Computed values

| formula | space group | system | theory | remark | result |
|---|---|---|---|---|---|
| Na2UF6 | P-3, No. 147 | (11-20) surface plane, half a plane of F termination above half a plane of F and F, from the bulk band edges | r2SCAN+U | - | surface electron affinity 4.26 eV |
| SrNiPdGe<sub>2</sub> | I-4m2 | - | DFT-r2SCAN | - | wavelength (dip in reflectance) 570 nm; reflectance (dip in reflectance) 36 % |
| MgSc<sub>2</sub>VO<sub>6</sub> | P1 | - | r2SCAN+U | - | field gradient Vzz (Mg) 0.91 ×10²¹ V/m²; field gradient's asymmetry (Mg) 0.31; quadrupole coupling size (Mg) 4.36 MHz; highest NQR line (Mg) 1.28 MHz; field gradient Vzz (V) 6.29 ×10²¹ V/m²; field gradient's asymmetry (V) 0.12 |
| hexagonal Li<sub>3</sub>As(0001)/rhombohedral Sb<sub>2</sub>Te<sub>3</sub>(0001) heterointerface | - | - | r2SCAN+rVV10 with HSE06 band edges | - | valence offset (film less substrate) 0.407 eV; conduction offset (film less substrate) 1.28 eV |
| ScNi<sub>4</sub>Cu | F-43m | - | DFT-PBEsol | - | volume 12.1 Å³ per atom |
| Y<sub>2</sub>FeSn<sub>4</sub> | Amm2 | - | DFT-r2SCAN | - | bulk modulus 67 GPa |
| trigonal MgCl<sub>2</sub>(0001) deposited on rhombohedral Sr<sub>2</sub>NI(0001) | - | - | r2SCAN+rVV10 | - | work of separation 0.117 J/m²; shortest distance across 3.69 Å; interface dipole 0.0688 eV |
| Dy<sub>2</sub>H<sub>4</sub>S | R-3m | - | r2SCAN+rVV10 | 4f moments left out | magnetic moment 0.00 μB per atom |